Calculated properties

Li4Mn3Cr(PO4)4 in Pm was studied in r2SCAN+U, where its saturation magnetisation μ_0M_s equals 0.039 T.
L12 NbRu3 in Pm-3m (at 600 K) was studied in r2SCAN, where its cubic-to-harmonic force ratio in percent at classical thermal displacements equals 23, its % of heat-carrying phonon scattering from 4ph processes equals 32 and its coherence contribution to lattice thermal conductivity in percent equals 3.
the Zr-Ag-Zn compound Zr3AgZn2 in P4/mmm was studied in MACE-MPA-0 (machine-learned potential), where its lowest optical phonon frequency at Γ (imaginary shown as negative) equals 74.58 cm⁻¹.
ordered FeAsTe0.5Se0.5 in P-1 was studied in PET-OMat-S (machine-learned potential), where its volume equals 17 Å³/atom.
Within LDA, S in I4/mmm (at 2 GPa) is found to have a lowest optical phonon frequency at Γ (imaginary shown as negative) of 199.0 cm⁻¹.
Ag4SF4 in C2/m was studied in r2SCAN, where its Ag 4d projected DOS at the Fermi level (states/eV per Ag atom) equals 0.47, its S 3p projected DOS at the Fermi level (states/eV per S atom) equals 1.13 and its F 2p projected DOS at the Fermi level (states/eV per F atom) equals 0.18.
Ti2Sn3O10 (titanium tin oxide) in P-421m was studied in HSE06, where its calculated band gap equals 3.5 eV.
Within r2SCAN, a complex of a vacancy on the yttrium sublattice and a substitutional calcium impurity at the yttrium site in cubic Y2O3 (remark: the host may rearrange around Ca_Y–v_Y(+1); the host may rearrange around v_Y(+2); a lower state of v_Y(+2) may be missing) is found to have a pairing energy (positive means attraction) for (Ca_{Y}-V_{Y})⁺¹ formed from Ca_{Y}⁻¹ + V_{Y}⁺² of 0.73 eV.
BaAg2Au3 in Cmcm was studied in r2SCAN, where its volume equals 24 Å³/atom.
Within r2SCAN + SOC, Al2Po3 in Imm2 is found to have a VB spin splitting of 60 meV, a conduction-band spin splitting Δc of 130 meV and a spin-splitting coefficient αCB of 2.6 eV Å.
Sr2BiBr (strontium bismuth bromide) in R-3m was studied in r2SCAN+rVV10 shifted to the HSE06 gap, where its calculated optical absorption onset relative to Eg equals 0.06 eV, its optical absorption edge at 10 μm⁻¹ (direct transitions only) equals 2.02 eV, its linear absorption coefficient (direct transitions, 589 nm) equals 14 per μm and its ideal solar cell efficiency η (thickness L = 0.5 μm, direct absorption) equals 29.6 %.
Within r2SCAN+rVV10, a bilayer with PbO on top of MoTe2 is found to have an interlayer binding energy of 13.3 meV/Å², an interfacial distance of 3.84 Å and an interfacial dipole step ΔV of -0.134 eV.
C16H12BrNO3 in P21 was studied in r2SCAN+rVV10, where its per-atom electron population of the occupied N(2p) states equals 3.9, its VBM-referenced center of mass of the occupied N 2p partial DOS equals -5.31 eV, its per-atom electron population of the occupied Br(4p) states equals 5.0 and its VBM-referenced center of mass of the occupied Br 4p partial DOS equals -2.24 eV.
TlIrF6 (thallium iridium fluoride) in R-3 was studied in r2SCAN, where its me* equals 3.70 m0.
Ag2GaBSe4 in I-4 was studied in r2SCAN, where its net magnetization equals 0.0 μ_B/atom.
BaPdSi4 (barium palladium silicide) in C2/m was studied in r2SCAN, where its Ba 5d projected DOS at the Fermi level (states/eV per Ba atom) equals 0.12, its Pd 4d projected DOS at the Fermi level (states/eV per Pd atom) equals 0.11 and its Si 3p projected DOS at the Fermi level (states/eV per Si atom) equals 0.12.
K2AlGaS4 in C2 was studied in LDA, where its formation energy equals -1.3 eV per atom.
La2Ir3AgSb4 (lanthanum iridium silver antimonide) in P-4m2 was studied in r2SCAN, where its electronic density of states N(EF) with SO coupling equals 0.45 per eV per atom.
Within BLYP, the Ba-Au-Al compound BaAuAl6 in P4/mmm is found to have a calculated band gap of 0.0 eV.
Nb2CuC (niobium copper carbide) in P63/mmc was studied in r2SCAN, where its real part of the dielectric function at 633 nm equals 2.6 and its optical dielectric constant (imaginary part, 633 nm) equals 19.
Al vacancy in zinc-blende AlP in F-43m (in the growth that favours it most) was studied in r2SCAN with HSE06 band edges (remark: further charges may be stable), where its defect formation energy at mid-gap equals 3.78 eV.
A sheet of GaGeSe in R-3m (1 layer) was studied in r2SCAN+D3(BJ), where its cleavage energy Ecl equals 0.3 J/m^2.
Within HSE06, the Sc-W-Zn compound Sc3WZn2 in P4/mmm (remark: doubtful: it relaxed to a cell whose proportions differ from the given one's by over 8%) is found to have a DOS near EF (about ±0.4 eV) of 0.708 states/eV per atom.
Within r2SCAN, La2Ti2O5Se2 in C2/m (temp. 300 K) is found to have a frequency below which phonons contribute 50% of κL of 59 cm⁻¹ and a frequency below which phonons contribute 90% of κL of 196 cm⁻¹.
SnTaO3 (tin tantalum oxide) in C2 (temp. 300 K) was studied in r2SCAN, where its lattice contribution to the thermal conductivity parallel to a equals 3.9 W m-1 K-1, its lattice thermal conductivity κl in the b direction equals 4.0 W m-1 K-1 and its lattice thermal conductivity along the c axis equals 2.2 W m-1 K-1.
the Ti-Al compound Ti3Al5 in Pmmm was studied in r2SCAN, where its DOS near EF (about ±0.2 eV) equals 0.530 states/eV per atom.
Within r2SCAN+rVV10, C15H13BrO4 in P-1 is found to have a per-atom electron population of the occupied C(2p) states of 2.7, a VBM-referenced center of mass of the occupied C 2p partial DOS of -4.88 eV, a per-atom electron population of the occupied H(1s) states of 0.7, a VBM-referenced center of mass of the occupied H 1s partial DOS of -5.28 eV, a per-atom electron population of the occupied O(2p) states of 4.4 and a VBM-referenced center of mass of the occupied O 2p partial DOS of -4.04 eV.
the Y-Hf-Ir compound Y3HfIr4 in P4/mmm was studied in r2SCAN, where its hyperbolic bandwidth equals 0.00 eV and its average interband ε₂ between 800 and 2500 nm equals 45.
Mg2Ir5AlSi2 (magnesium iridium aluminum silicide) in P4/mbm was studied in r2SCAN, where its volume equals 15 Å³/atom.
Conduction-band electrons in Zn2MoO4(SeO3) in P21 was studied in r2SCAN + SOC, where its Seebeck coefficient S at T = 300 K and doping concentration 1e+18 cm⁻³ equals -686 uV/K, its Seebeck coefficient S at T = 300 K and doping concentration 1e+19 cm⁻³ equals -488 uV/K, its Seebeck coefficient S at T = 300 K and doping concentration 1e+20 cm⁻³ equals -298 uV/K and its Seebeck coefficient S at T = 300 K and doping concentration 1e+21 cm⁻³ equals -135 uV/K.
the Cu-Ag compound Cu2Ag3 in Immm was studied in SevenNet-l3i5 (machine-learned potential), where its bulk modulus equals 109 GPa.
Within r2SCAN+rVV10, the La-Bi compound La5Bi3 in P63/mcm is found to have a main component Vzz of the EFG tensor at Bi of 13.0 ×10²¹ V/m², a η of the EFG at Bi of 0.78, a size of the Bi NMR quadrupolar coupling CQ of 132 MHz and a highest Bi NQR frequency of 20.9 MHz.